DFT results

[HISS] PdSnSb2 (Cmmm): volume of the unit cell = 193.5 Å³, number of formula units Z = 2
[PBE] trigonal ordered Ge0.75Si0.25 (P3m1): unit cell volume (8 atoms) = 183.7 Å³, volume per atom = 22.96 Å³
[rVV10] 1T-VS2: volume of the unit cell = 53.04 Å³, number of formula units Z = 1
[rev-vdW-DF2] hexagonal LiBC (P63/mmc): cell volume V = 45.48 Å³, number of atoms in the cell = 6
[rev-vdW-DF2] hexagonal Pb2BaP2 (P63/mmc): unit cell volume (Z = 2) = 333.2 Å³
[LDA+U] EuCo4P3 (P4/mmm): cell volume = 106.1 Å³, number of formula units Z = 1, volume per atom = 13.27 Å³
[r2SCAN] tetragonal ZnIr2Ti2 (P4/mbm): conventional cell volume = 158.0 Å³, number of atoms in the cell = 10
[rVV10] Hf3TaS2Se6 (P2/m): volume of the unit cell (12 atoms) = 290.1 Å³
[LDA] cubic Mo2TiNb (Fm-3m): unit cell volume (Z = 4) = 247.1 Å³
[r2SCAN] orthorhombic Cr7Rb6Te10 (Amm2): volume of the conventional unit cell = 1633 Å³, number of atoms in the cell = 46
[r2SCAN+D4] Ti3AlC2 (P63/mmc): unit cell volume = 151.0 Å³, number of formula units Z = 2
[PBEsol] hexagonal IrRu (P-6m2): conventional cell volume (2 atoms) = 27.41 Å³
[r2SCAN] monoclinic GaCaO2Br (C2/m): conventional cell volume = 340.8 Å³, number of atoms in the cell = 20
[r2SCAN+SOC] trigonal GaInTe (P3m1): volume of the conventional unit cell (3 atoms) = 82.31 Å³
[vdW-DF-cx] CuBO2 (R-3m): unit-cell volume (hexagonal axes, Z = 3) = 90.84 Å³
[r2SCAN] tetragonal In2Ti4C (I41/amd): volume of the conventional unit cell = 457.0 Å³, number of formula units Z = 4